## RbTl3Se2O8 (P-3m1)
r2SCAN results
average Bader volume per Rb atom: 24.6 Å3
average Bader volume per Tl atom: 30.7 Å3
average Bader volume per Se atom: 8.3 Å3
average Bader volume per O atom: 16.9 Å3